DFT results

PET-OMAD-S (machine-learned potential) predicts that NbRu₅Al₄ [P4/mmm] has an elastic constant C44 of 107.7 GPa, a Poisson's ratio (Hill average) of 0.281, a longitudinal speed of sound in a polycrystal of 6.417 km/s, a transverse speed of sound in a polycrystal of 3.541 km/s and an elastic Debye temperature of 491.4 K.